Q: What does the study of a defect (r2SCAN, against HSE06's band edges) give for a Fe interstitial defect in InP?
A: The defect formation energy E_f (EF at midgap, most favorable chemical potentials) is 2.69 eV.

Task: estimate the the study of a defect (r2SCAN+rVV10, against HSE06's band edges, with one trapped carrier's self-interaction removed) result for Tl on Pb's site in PbThI6 (R-3).
Answer: defect formation energy E_f (EF at midgap, most favorable chemical potentials) 0.76 eV, peak emission energy Eem 1.81 eV and defect capture barrier Eb (classical) 1.98 eV

Q: What does the study of a defect (r2SCAN, against HSE06's band edges, with one trapped carrier's self-interaction removed) give for Ba on K's site in K2ZnF4 (I4/mmm)?
A: The defect formation energy E_f (EF at midgap, most favorable chemical potentials) is -0.26 eV.

Q: What does the study of a defect (r2SCAN, against HSE06's band edges) give for a H interstitial defect in lanarkite (Pb₂O(SO₄))?
A: The defect formation energy E_f (EF at midgap, most favorable chemical potentials) is 0.73 eV.